{"formula": "BaF6Te", "sg": "Fdd2", "xc": "DFT (r2SCAN)", "NLO coefficient d_powder [pm/V]": 0.23, "maximum SHG coefficient d for parallel pump and harmonic polarizations [pm/V]": 0.38, "Miller coefficient [pm/V]": 0.076}
{"formula": "GaAl2As3", "sg": "Cc", "xc": "DFT (r2SCAN)", "NLO coefficient d_powder [pm/V]": 36.8, "maximum SHG coefficient d for parallel pump and harmonic polarizations [pm/V]": 51.8, "Miller coefficient [pm/V]": 0.068}
{"formula": "CdGaAsS", "sg": "R3m", "xc": "DFT (r2SCAN)", "NLO coefficient d_powder [pm/V]": 43.5, "maximum SHG coefficient d for parallel pump and harmonic polarizations [pm/V]": 61.2, "Miller coefficient [pm/V]": 0.106}
{"formula": "O12P3TaZr", "sg": "R3c", "xc": "DFT (r2SCAN)", "NLO coefficient d_powder [pm/V]": 0.57, "maximum SHG coefficient d for parallel pump and harmonic polarizations [pm/V]": 1.04, "Miller coefficient [pm/V]": 0.074}